Computed values

We ran GGA-PBEsol on HfZr2O (Cmmm) (on the lattice of HfTi2O) (remark: without LO-TO splitting) and found that its highest optical phonon frequency at Γ is 657 cm⁻¹.
When RaEu2F8 (C2/m) is calculated with r²SCAN, the dNN(Eu–F) is 2.30 angstrom and the dNN(Ra–F) is 2.80 angstrom.
When GdCoH6 (R-3m) is calculated with HSE, the calculated minimum direct energy gap is 3.61 eV.
We ran HSE on Cs2Tl2PtO6 (C2/m) and found that its calculated VBM–CBM gap is 2.41 eV.
When Ca2BiInO6 (P21/c) is calculated with r²SCAN, the calculated VBM–CBM gap is 1.90 eV.
When Sn4SiGe3 (Cm) (-0.5% uniaxial strain along [001]) is calculated with r²SCAN, the frequency of the lowest Γ-point optical mode (negative values denote imaginary frequencies) is 41.95 cm⁻¹.
We ran r2SCAN+rVV10 on GaS (0001) on a WSe2 (0001) substrate and found that its work of separation W_sep is 0.251 J/m^2, its shortest nearest-neighbour distance across the interface is 3.54 angstrom and its potential step due to the interface dipole is -0.00931 eV.
We ran r²SCAN on Sr3TiGe2O9 (P-3m1) and found that its average self-force constant of Sr is 124 N/m, its average self-force constant of Ti is 347 N/m, its average self-force constant of Ge is 378 N/m and its average self-force constant of O is 195 N/m.
When C14H6N2O4 (P-1) is calculated with r2SCAN+rVV10, the E_hull is 167 meV/atom, the energy of cohesion is 5.81 eV/atom and the ρ_calc is 1.77 g/cm³.
We ran r²SCAN on a neutral Cu vacancy defect in CuIr2O6 (P42/mnm) (Cu-rich) and found that its formation energy is 2.79 eV.
We ran r²SCAN on a (010)-oriented Rb4NiO4 surface (C2/m) (6.3 Å film) and found that its max. atomic spin moment ms is 1.080 μ_B.
We ran r²SCAN on ZnAl2SnAs4 (I-42m) and found that its ΔHf is -0.44 eV/atom.
We ran r2SCAN with HSE06 band edges on Zn replacing Mg in antifluorite magnesium silicide (in the growth that favours it most) and found that its formation energy with the Fermi level at midgap is 0.46 eV.
When SrCaCd2Pb2 (P3m1) is calculated with r²SCAN, the ratio of absorption cross-section to particle volume for a small sphere suspended in water at wavelengths of 400 to 700 nm is 11 μm²/μm³ and the ratio of absorption cross-section to particle volume for a small sphere suspended in water at wavelengths of 700 to 1350 nm is 2.1 μm²/μm³.
We ran r2SCAN+rVV10 on CsBaTaSe4 (P21/m) and found that its n(Cs 5p) per atom summed over filled states is 6.0, its occupied Cs 5p band centre relative to the VBM is -7.66 eV, its n(Ba 5p) per atom summed over filled states is 6.0, its occupied Ba 5p band centre relative to the VBM is -12.44 eV, its n(Ta 5d) per atom summed over filled states is 3.8 and its n(Se 4p) per atom summed over filled states is 4.8.
We ran r2SCAN with HSE06 band edges on F replacing O in silicon pyrophosphate (SiP2O7) (P63/m) (site 12i at 0.06 0.33 0.09, in the growth that favours it most) and found that its formation energy at the VBM for charge state +1 is -2.59 eV, its formation energy at the VBM for charge state 0 is 2.16 eV and its formation energy at the VBM for charge state -1 is 6.26 eV.